Computed values

With DFT (r2SCAN), we obtain for intermetallic SrMg16Al12 (R3m) an atomic volume of 20 Å³ per atom. With r²SCAN+rVV10, we obtain for a (001) slab of AsSe2 (C2/m) (terminated by Se over Se and As) a calculated Eg(surface) of 0.73 eV. With hybrid DFT (HSE06), we obtain for a (001) slab of magnesium indium tin arsenide MgIn2SnAs4 (I-42m) (terminated by half a plane of In over 2 As, from the bulk band edges) a surface electron affinity of 4.2 eV. With DFT (r2SCAN), we obtain for CuMo2SbO8 (C2/c) an rms vibrational amplitude of Sb in the a direction at 298 K of 0.078 Å, an rms displacement of Sb along the b axis at 298 K of 0.076 Å, a u_rms of Sb along c at 298 K of 0.092 Å, an rms vibrational amplitude of O in the a direction at 298 K of 0.089 Å, an rms displacement of O along the b axis at 298 K of 0.097 Å and a u_rms of O along c at 298 K of 0.092 Å. Calculations on zinc replacing germanium or silicon at the interface of Si0.5Ge0.5 grown on (001)-oriented germanium (1.55×10¹⁴ per cm²) with hybrid DFT (HSE06) (remark: the alloy is an ordered stand-in) yield a segregation energy relative to bulk germanium of 0.05 eV, a segregation energy from bulk Si0.5Ge0.5 of -0.38 eV and a partitioning energy (bulk Si0.5Ge0.5 minus bulk Ge) of 0.43 eV. Calculations on Cu3In2 (P-3m1) with DFT (r2SCAN) yield a volumetric mass density of 8.40 g/cm3, an energy above the lowest-energy combination of other phases of 45 meV atom⁻¹, an E_coh of 3.30 eV per atom and a density of states at the Fermi energy of 0.23 per eV per atom. With r²SCAN+rVV10, we obtain for platinum disulphide (R-3m) an electron effective mass m* of 0.46 m_e. Calculations on an Ag(i) center in Sr20Ti20O60 glass (mean over sites) with hybrid DFT (HSE06) (remark: this method missed its lab check; a learned potential made the glass) yield an E_vert(+2→+1) referenced to the valence band maximum of 2.37 eV, a vertical transition level (+2 → +1), depth below the conduction band minimum of 2.44 eV, an E_vert(0→+1) referenced to the valence band maximum of 2.69 eV and a vertical transition level (0 → +1), depth below the conduction band minimum of 2.12 eV. Calculations on Al0.64Si0.25B0.11O0.829N0.53 glass with r²SCAN+rVV10 (remark: a learned potential made the glass) yield a cv (harmonic, 500 K) of 1.02 J/g·K and a cv (harmonic, 600 K) of 1.08 J/g·K. With MACE-MPA-0 (machine-learned potential), we obtain for intermetallic Y3Au2Ga (P4/mmm) (+1.5% uniaxial strain along [100]) a wavenumber of the lowest-lying optical phonon at the Brillouin zone centre (negative if imaginary) of 40.52 1/cm. With DFT (r2SCAN), we obtain for Ag2ZnSiS4 (Pmn21) a ratio of bulk to shear moduli (K/G) of 3.23, a longitudinal acoustic velocity of 4.64 km/s, a transverse speed of sound of 2.17 km/s, a mean acoustic wave velocity of 2.44 km/s, a Debye temperature of 265 K and a glass limit of κ_lat of 0.66 W/mK. Calculations on Zr2Pd2CuAgIn2 (P-4m2) with DFT (r2SCAN) yield a magnitude of the In quadrupole coupling constant of 18.8 MHz and a highest ν_NQR(In) of 2.91 MHz.